[r2SCAN] Hg3Zr (space group Pm-3m): median phonon energy weighted by contribution to the resistivity at 77 K = 7.1 meV
[r2SCAN] Al2ZnCu6 (space group C2/c): ρλ along the worst axis = 10.9 ×10⁻¹⁶ Ω m²
[r2SCAN+rVV10] C6H8N10O11 (space group P-1): convex hull distance ΔE_hull = 648 meV atom⁻¹, crystal binding energy relative to isolated atoms = 4.30 eV/atom, crystal density = 1.93 g/cm3
[PBEsol] Nb3GaN (space group Cmcm), +1.6% biaxial strain in the (001) plane: V/N = 14.5 Å^3/atom
[r2SCAN] ZnBeSe2 (space group Pna21), (010) surface, ending in Se over ZnBe, pattern: 1 of 2 that end so: average surface stress (fxx + fyy)/2 (positive in tension) = 0.3 N/m
[r2SCAN] Ga4BP5 (space group I-4m2): transverse sound velocity vt of the polycrystalline aggregate = 4.028 km/s, Debye characteristic temperature from elastic data = 503.2 K
[r2SCAN+U+rVV10 shifted to the HSE06 gap] PuMnKCl6 (space group P-31c): direct absorption onset at α = 1 μm⁻¹ = 5.68 eV, computed offset of the absorption onset above the band gap = 2.07 eV, direct absorption onset at α = 10 μm⁻¹ = 6.27 eV, linear absorption coefficient (direct transitions, 589 nm) = 0.00 per μm, ideal solar conversion efficiency of a 0.5 micron thick PV cell without phonon-assisted absorption = 0.2 %
[r2SCAN+rVV10] Sb3Te (space group Pmm2): V/N = 30.4 Å^3/atom